Within DFT-r2SCAN, γ-CuTi-type AgTi (+1.5% (001) biaxial strain) (remark: doubtful) is found to have a mean Fermi velocity of 3.078 10⁵ m/s and an energy relative to the unstrained cell of 3.801 meV/atom.
Within DFT (LDA), NbRu2Ti (space group Fm-3m) is found to have a mean Fermi velocity of 3.290 10⁵ m/s.
α-Ti (at a pressure of 3 GPa) was studied in DFT-PBEsol (remark: doubtful), where its mean Fermi velocity equals 2.631 10⁵ m/s.
CsCl-type CuPd (+3% (110) biaxial strain) was studied in DFT (LDA), where its mean Fermi velocity equals 3.840 10⁵ m/s.